AM05 predicts that Ba₄AsBr₂Cl₃ (Imm2, no. 44) has a volume of the unit cell of 756.4 Å³, a number of atoms in the cell of 20 and a volume per atom of 37.82 Å³.
BEEF-vdW gives Pt5Rh2Al7 (Cmmm) a volume of the unit cell (Z = 2) of 405.8 Å³ and a volume per atom of 14.49 Å³.
PBEsol predicts that AsNO (I212121) has a volume of the unit cell of 181.9 Å³ and a number of formula units Z of 4.
PBEsol gives Hf2NbGe2 (P4/mbm) a volume of the unit cell of 176.2 Å³ and a number of formula units Z of 2.
LDA gives TiS₂ (P3̄m1, no. 164) a volume of the unit cell (3 atoms) of 51.91 Å³.
r2SCAN predicts that MgCuH₃F (Amm2, no. 38) has a volume of the unit cell (Z = 2) of 119.0 Å³.
r2SCAN predicts that YIrGa₅ (P4/mmm, no. 123) has a volume of the unit cell (7 atoms) of 126.8 Å³.
HSE06 gives FeIn (Pm-3m) a volume of the unit cell (Z = 1) of 36.10 Å³.
r2SCAN+rVV10 predicts that HfTe2 (P-3m1) has a volume of the unit cell (Z = 1) of 92.68 Å³.
r2SCAN+rVV10 predicts that BaAgSb (P4/nmm, no. 129) has a volume of the unit cell (6 atoms) of 184.9 Å³ and a volume per atom of 30.82 Å³.
r2SCAN predicts that GaAl(BO₃)₂ (R3̄, no. 148) has a volume of the unit cell (hexagonal axes) of 246.9 Å³ and a number of formula units Z of 3.
PBEsol gives La₂Ru₂Zn (Immm, no. 71) a volume of the unit cell (10 atoms) of 206.6 Å³.
HSE06 predicts that Y4Se3STe2 (C2) has a volume of the unit cell of 632.8 Å³ and a number of formula units Z of 2.
r2SCAN+U predicts that Li₃₆Ni₉Ge₂O₃₁ (C2, no. 5) has a volume of the unit cell (Z = 2) of 1434 Å³.
r2SCAN+SOC predicts that TaPt₂Pd (Pmmn, no. 59) has a volume of the unit cell of 123.2 Å³ and a number of atoms in the cell of 8.
r2SCAN predicts that Ca3In2As4 (Pnnm) has a volume of the unit cell of 465.8 Å³ and a number of atoms in the cell of 18.
PBE predicts that ordered InSb₀.₂₅As₀.₇₅ (Cmmm, no. 65) has a volume of the unit cell (16 atoms) of 401.8 Å³.
r2SCAN gives K₂MgHF₃ (Immm, no. 71) a volume of the unit cell (14 atoms) of 205.0 Å³ and a volume per atom of 14.64 Å³.
MACE-MPA-0+D3(BJ) (machine-learned potential) predicts that ordered Ba₀.₅Sr₀.₅Bi₂O₄ (Cm, no. 8) has a volume of the unit cell (28 atoms) of 534.2 Å³.
PBE+U predicts that BaFe2Mn2O8 (R-3) has a volume of the unit cell (hexagonal axes, Z = 3) of 557.3 Å³ and a volume per atom of 14.29 Å³.
GFN1-xTB (tight binding) predicts that B₄P₃As (I4̄2m, no. 121) has a volume of the unit cell (Z = 2) of 195.9 Å³.
r2SCAN-L gives Cs2AuF (R-3m) a volume of the unit cell (hexagonal axes, Z = 3) of 428.6 Å³.
MACE-MPA-0 (machine-learned potential) predicts that ordered Ta₀.₅Nb₀.₅MnRu₂ (R3̄m, no. 166) has a volume of the unit cell (hexagonal axes) of 359.3 Å³ and a number of atoms in the cell of 24.
r2SCAN gives Mg₃Pt (P6₃/mmc, no. 194) a volume of the unit cell (8 atoms) of 151.4 Å³.
EAM (force field) gives gamma-TiAl a volume of the unit cell (2 atoms) of 33.46 Å³.
revTPSS gives ordered Li₀.₅Na₀.₅AlS₂ (I4̄, no. 82) a volume of the unit cell (16 atoms) of 343.9 Å³.
HSE06 predicts that Ti₂SiGe₃ (P3m1, no. 156) has a volume of the unit cell of 142.3 Å³ and a number of formula units Z of 1.
r2SCAN+rVV10 gives NaCaAs (P4/nmm, no. 129) a volume of the unit cell (6 atoms) of 177.7 Å³.
r2SCAN gives Ca₃Si₄ (Immm, no. 71) a volume of the unit cell of 312.3 Å³ and a number of formula units Z of 2.
WC predicts that CaMnAu₂ (Fm3̄m, no. 225) has a volume of the unit cell (Z = 4) of 308.0 Å³.
PBEsol gives YRh₂GaBC (Fmm2, no. 42) a volume of the unit cell (Z = 4) of 342.7 Å³.
PBEsol gives Ge₃SSeTe (Imm2, no. 44) a volume of the unit cell of 270.4 Å³ and a number of atoms in the cell of 12.